According to MACE-MPA-0 (machine-learned potential), monoclinic TiMo2NbC2 (Pm, #6) has a unit cell volume (6 atoms) of 77.15 Å³. At the r²SCAN+rVV10 level, orthorhombic diarsenic tritelluride (As2Te3) (Pnma, #62) shows a unit cell volume (20 atoms) of 642.4 Å³ and a volume per atom of 32.12 Å³. At the optB86b-vdW level, pyrite-type silicon diarsenide (Pa-3, #205) shows a cell volume V of 224.4 Å³ and a number of atoms in the cell of 12. At the r2SCAN level, orthorhombic V6MoW3 (Amm2, #38) shows a unit cell volume (20 atoms) of 283.5 Å³ and a volume per atom of 14.18 Å³. At the r²SCAN+D3(BJ)+SOC level, tetragonal KZn2AlS4 (I-42m, #121) shows a unit cell volume (Z = 2) of 344.8 Å³. According to PBEsol, rocksalt lanthanum monoantimonide has a volume of the conventional unit cell of 268.2 Å³, a number of atoms in the cell of 8 and a volume per atom of 33.53 Å³. At the r2SCAN level, Ca2PdPt2Be (P43212) shows a unit cell volume (Z = 4) of 415.9 Å³. At the LDA level, Cr3Ge (Pm-3m) shows a unit cell volume of 46.08 Å³ and a number of atoms in the cell of 4. According to r²SCAN+rVV10, orthorhombic RuIrTaSe6 (Pmn2_1, #31) has a cell volume V of 771.8 Å³ and a number of atoms in the cell of 36. According to PBEsol, MgZn3La4Sn4 (C2/m) (remark: doubtful: it relaxed to a cell whose proportions differ from the given one's by over 8%) has a volume of the conventional unit cell of 622.8 Å³ and a number of atoms in the cell of 24. At the PET-OMat-S (machine-learned potential) level, rhombohedral distrontium nitride (Sr2N) (R-3m, #166) shows a unit cell volume (hexagonal axes, Z = 3) of 271.9 Å³ and a volume per atom of 30.21 Å³. At the r²SCAN+rVV10 level, rhombohedral lead metastannate (PbSnO3) (R3m, #160) shows a volume of the conventional unit cell (hexagonal axes) of 205.8 Å³, a number of formula units Z of 3 and a volume per atom of 13.72 Å³.